Compound & Space group & Case & Functional & Remark & Result \\
\hline
Ge$_5$Si$_9$ & No. 160 & Sb-for-Ge substitution (Sb$_{Ge}$) (site 4 of 5), 1/15 substitution & PBE & doubtful: it includes the strain energy of another functional's geometry & substitutional energy 1.20 eV \\
Th$_3$Be$_2$Si$_2$O$_4$ & No. 139 & - & r2SCAN & - & magnetization M 0.00 μB/atom \\